Formula	Space group	Method	Result
orthorhombic BaInNb2N5 (barium indium niobium nitride)	No. 33	PET-MAD, harmonic, on a structure that the potential relaxed and DFT didn't	lowest optical phonon at Γ (negative if imaginary) by a learned potential 33 cm⁻¹; highest phonon at Γ without the LO shift by a learned potential 939 cm⁻¹; lowest phonon among the waves that double the cell (negative if imaginary) by a learned potential -8 cm⁻¹; top of the phonon spectrum by a learned potential 939 cm⁻¹
MgCuSn	F-43m	a learned potential, harmonic, on a structure that the potential relaxed and DFT didn't	lowest optical phonon at Γ (negative if imaginary) by a learned potential 163 cm⁻¹; highest phonon at Γ without the LO shift by a learned potential 225 cm⁻¹; lowest phonon among the waves that double the cell (negative if imaginary) by a learned potential 75 cm⁻¹; most imaginary phonon (negative, or 0 if there is none) by a learned potential 0 cm⁻¹; top of the phonon spectrum by a learned potential 240 cm⁻¹; mean phonon frequency by a learned potential 155 cm⁻¹
tetragonal Sr5P2O2	No. 129	PET-MAD, harmonic, on a structure that the potential relaxed and DFT didn't	lowest optical phonon at Γ (negative if imaginary) by a learned potential 38 cm⁻¹; highest phonon at Γ without the LO shift by a learned potential 435 cm⁻¹; lowest phonon among the waves that double the cell (negative if imaginary) by a learned potential -39 cm⁻¹; most imaginary phonon (negative, or 0 if there is none) by a learned potential -39 cm⁻¹; top of the phonon spectrum by a learned potential 477 cm⁻¹